Calculated properties

Al3Sc2Si (space group Amm2)
functional: r2SCAN meta-GGA
total spin moment per formula unit: 0.00 μB

In2LaY9 (space group P4/mmm)
functional: r2SCAN meta-GGA
total spin moment per formula unit: 0.00 μB

Co5Fe (space group Cmmm)
functional: r2SCAN+rVV10
total spin moment per formula unit: 11.81 μB

K2ReCl2F4 (space group P-1)
functional: r2SCAN meta-GGA
total spin moment per formula unit: 0.00 μB